{"compound": "MnPt3Sb8", "space_group": "R-3, rhombohedral", "method": "DFT (PBEsol)", "remark": "not the ground state", "shear sound speed (polycrystalline) [km/s]": 2.214, "ΘD (elastic) [K]": 261.0}
{"compound": "HfTaNbWC4", "space_group": "Cm", "method": "r2SCAN meta-GGA", "shear sound speed (polycrystalline) [km/s]": 4.175, "ΘD (elastic) [K]": 614.2}
{"compound": "SnGe2Si3N8", "space_group": "R-3m, rhombohedral", "method": "DFT (PBEsol)", "shear sound speed (polycrystalline) [km/s]": 5.678, "ΘD (elastic) [K]": 877.6}
{"compound": "B5N2P2As", "space_group": "I-4m2, tetragonal", "method": "GFN1-xTB (tight binding)", "shear sound speed (polycrystalline) [km/s]": 6.618, "ΘD (elastic) [K]": 1017}
{"compound": "Zn2CdHg2Se2Te3", "space_group": "P1, triclinic", "system": "ordered, space group P1, 59% unlike pairs", "method": "Stillinger-Weber (force field)", "shear sound speed (polycrystalline) [km/s]": 1.765, "ΘD (elastic) [K]": 191.1}
{"compound": "BaSrPt", "space_group": "I4mm, tetragonal", "method": "DFT (PBEsol)", "shear sound speed (polycrystalline) [km/s]": 1.330, "ΘD (elastic) [K]": 136.0}
{"compound": "Sc2InAlN4", "space_group": "Cm", "method": "DFT (PBEsol)", "shear sound speed (polycrystalline) [km/s]": 4.927, "ΘD (elastic) [K]": 734.2}
{"compound": "NaLi3H4", "space_group": "Pm-3m", "method": "DFT (PBEsol)", "shear sound speed (polycrystalline) [km/s]": 5.689, "ΘD (elastic) [K]": 872.1}
{"compound": "Ba2CdCaSe4", "space_group": "P2/m, monoclinic", "method": "DFT (PBEsol)", "shear sound speed (polycrystalline) [km/s]": 1.986, "ΘD (elastic) [K]": 215.1}
{"compound": "InGa4P5", "space_group": "I-4m2, tetragonal", "method": "DFT (PBEsol)", "shear sound speed (polycrystalline) [km/s]": 3.318, "ΘD (elastic) [K]": 397.3}
{"compound": "CoNiMn2", "space_group": "P-6m2", "method": "HSE06 hybrid DFT", "shear sound speed (polycrystalline) [km/s]": 3.590, "ΘD (elastic) [K]": 554.3}
{"compound": "K2Li2TeSe", "space_group": "Pmc21, orthorhombic", "method": "PET-OMAD-S (machine-learned potential)", "shear sound speed (polycrystalline) [km/s]": 2.073, "ΘD (elastic) [K]": 232.2}